tetragonal RbNaS [No. 129], missing S atom, in the growth limit that most favours this defect by r2SCAN+rVV10 with HSE06 band edges (remark: further charges may be stable) -> defect formation energy at mid-gap 0.08 eV
hexagonal W₂Fe₃Si [No. 194], parallel magnetic moments by DFT-LDA -> maximum site-projected spin moment 1.195 μB
tetragonal Ir₄PdIn₅ [No. 123] by r2SCAN meta-GGA -> rigidity modulus 66.5 GPa, Young's modulus 178 GPa, lateral contraction ratio ν 0.34, density 14.2 g/cm³, bulk modulus (K) 182 GPa, Ranganathan–Ostoja-Starzewski anisotropy index 0.60
skippenite (Bi₂TeSe₂) [No. 166] by Boltzmann equation in r2SCAN+rVV10 -> coherence fraction κC/(κP + κC) at room temperature from r2SCAN BTE calculations 7.02 %, lattice thermal conductivity anisotropy ratio κ_max/κ_min at room temperature (BTE, r2SCAN) 2.75, 300 K lattice thermal conductivity (LTC) in the lowest-κ direction from r2SCAN Boltzmann transport calculations 0.79 W/mK, mean phonon Γ/ω at room temperature (r2SCAN BTE) 3.41 %, direction-averaged lattice contribution to the thermal conductivity at room temperature from Boltzmann transport theory at the r2SCAN level 1.71 W/mK; vs experimental value: thermal conductivity 1.45 W/(m K) (total, n-type)